| compound | space group | case | theory | calculated smallest direct gap [eV] |
|---|---|---|---|---|
| YScGaN3 | Cm | +4.5% biaxial strain in the (001) plane, other dimensions held | vdW-DF-cx | 0.918 |